Computed values

La2Au6Ge3 (space group P-62m) by DFT-r2SCAN => mean Bader charge (La) 1.70 e, mean Bader charge (Au) -0.64 e, mean Bader charge (Ge) 0.15 e
Mn5VP6O24 (space group P1, No. 1) by r2SCAN+U => mean Bader charge (Mn) 1.88 e, mean Bader charge (V) 2.33 e, mean Bader charge (P) 3.90 e, mean Bader charge (O) -1.46 e
Zn10Ag6Pd (space group P-31m, No. 162) by DFT-r2SCAN => mean Bader charge (Pd) -0.55 e, mean Bader charge (Ag) -0.36 e, mean Bader charge (Zn) 0.27 e
BiSn4S7 (space group Cm) by r2SCAN+rVV10 => mean Bader charge (Bi) 1.32 e, mean Bader charge (Sn) 1.30 e, mean Bader charge (S) -0.93 e
Ca2ZnSi (space group P21/m) by DFT-r2SCAN => mean Bader charge (Ca) 1.34 e, mean Bader charge (Zn) -0.90 e, mean Bader charge (Si) -1.79 e
Rh4Ca3Sb4 (space group Immm, No. 71) by DFT-r2SCAN => mean Bader charge (Ca) 1.37 e, mean Bader charge (Rh) -0.66 e, mean Bader charge (Sb) -0.37 e
Sr2CaCu9 (space group R-3m) by DFT-r2SCAN => mean Bader charge (Sr) 1.21 e, mean Bader charge (Ca) 1.40 e, mean Bader charge (Cu) -0.42 e
AuPdLa6 (space group I4/mmm, No. 139) by DFT-r2SCAN => mean Bader charge (La) 0.50 e, mean Bader charge (Pd) -1.49 e, mean Bader charge (Au) -1.53 e